Simulation summary

When TbBa5Te3 in No. 194 is calculated with DFT (r2SCAN), the cell volume V is 925.9 Å³, the number of formula units Z is 2 and the volume per atom is 51.44 Å³.
When Pd3IrGeSi3 in R3 is calculated with rev-vdW-DF2, the conventional cell volume (hexagonal axes, Z = 3) is 348.0 Å³.